Crystal, Space group, Method, Remark, Result
B20 cobalt monosilicide, -, rSCAN, -, cell volume (Z = 4) 84.98 Å³
yttrium scandium aluminum nitride (YScAl2N4), #8, r²SCAN, -, cell volume (16 atoms) 175.9 Å³
titanium niobium carbide (TiNbC), #166, HSE, -, "cell volume (hexagonal axes, 18 atoms) 243.3 Å³"
ScMn2Co2Ni2Sb3, #119, r²SCAN, -, cell volume (Z = 2) 323.0 Å³; volume per atom 16.15 Å³
intermetallic Hf3RhFe2Al3, #189, MACE-MPA-0 (machine-learned potential), -, cell volume (Z = 1) 144.0 Å³
ordered Hf0.5Ti0.5O2, #115, r²SCAN, -, cell volume (6 atoms) 62.34 Å³
Hf3Mn2Pd, P4/mmm, MACE-MPA-0 (machine-learned potential), -, cell volume 99.65 Å³; number of atoms in the cell 6
TlMnCrCl6, P312, r2SCAN+U+rVV10, -, cell volume 242.9 Å³; number of formula units Z 1
alpha-PbO2-type GeO2, Pbcn, rigid-ion Morse (force field), -, cell volume (12 atoms) 112.2 Å³; volume per atom 9.348 Å³
terbium gold thallium arsenide (TbAu2TlAs2), #194, r²SCAN, -, cell volume 290.3 Å³; number of formula units Z 2
TiS3 (titanium trisulphide), #11, HSE06+D3(BJ), -, cell volume (Z = 2) 138.8 Å³; volume per atom 17.35 Å³
intermetallic CoCu3Al2, #166, GGA-PBEsol, -, cell volume (hexagonal axes) 257.4 Å³; number of atoms in the cell 18
ZnN2H4Te, P21, LDA, -, cell volume 193.9 Å³; number of formula units Z 2; volume per atom 12.12 Å³
Mg3Be3Se4Te2, #156, r²SCAN, -, cell volume 284.1 Å³; number of formula units Z 1
CsHf3B9, P-3m1, r²SCAN, -, cell volume (Z = 2) 465.9 Å³; volume per atom 17.92 Å³
rock-salt ZrC, Fm-3m, GGA-PBEsol, doubtful, cell volume (8 atoms) 102.0 Å³